First-principles data

Fe2Co3Zn (No. 65) was studied in r²SCAN, where its net moment equals 1.79 μB/atom.